{"formula": "hexagonal dysprosium indate", "xc": "r2SCAN", "cell volume V [Å³]": 419.1, "number of formula units Z": 6}
{"formula": "TaNb₅S₆", "sg": "P-31m", "xc": "HSE06", "volume of the conventional unit cell [Å³]": 182.6, "number of atoms in the cell": 12}
{"formula": "V₂CGe MAX phase", "xc": "SG4", "unit cell volume (Z = 2) [Å³]": 92.24}
{"formula": "B₄N₃P", "sg": "P-6m2", "xc": "GFN1-xTB (tight binding)", "remark": "doubtful: it relaxed to a cell whose proportions differ from the given one's by over 8%", "cell volume [Å³]": 82.97, "number of formula units Z": 1, "volume per atom [Å³]": 10.37}
{"formula": "NaLi₃F₄", "sg": "Pm-3m", "xc": "r2SCAN", "unit cell volume [Å³]": 74.32, "number of formula units Z": 1, "volume per atom [Å³]": 9.290}
{"formula": "HPC-bismuth sesquioxide", "xc": "r2SCAN", "conventional cell volume (20 atoms) [Å³]": 305.0}
{"formula": "BaIr₂Ni", "sg": "R3m", "xc": "PET-OMat-S (machine-learned potential)", "volume of the unit cell (hexagonal axes) [Å³]": 275.5, "number of formula units Z": 3}
{"formula": "double perovskite Ba₂LuSbO₆", "xc": "r2SCAN+D3(BJ)", "unit cell volume (40 atoms) [Å³]": 580.0}
{"formula": "NaYBi", "sg": "I4/mmm", "xc": "PBEsol", "unit cell volume (Z = 4) [Å³]": 379.9, "volume per atom [Å³]": 31.66}
{"formula": "GdAg₃Se₃", "sg": "R-3", "xc": "r2SCAN", "volume of the unit cell (hexagonal axes, 42 atoms) [Å³]": 1008}
{"formula": "CaAg", "sg": "Cmcm", "xc": "r2SCAN", "volume of the conventional unit cell [Å³]": 214.6, "number of atoms in the cell": 8, "volume per atom [Å³]": 26.82}
{"formula": "cubic perovskite calcium ferrate(IV)", "xc": "PBEsol", "volume of the unit cell [Å³]": 51.86, "number of atoms in the cell": 5}